Computed values

According to LDA, NiPdIn4 (P4/mmm) has an energy of mixing from PdIn2 and NiIn2 in the Fm-3m structure of 3.078 meV/atom.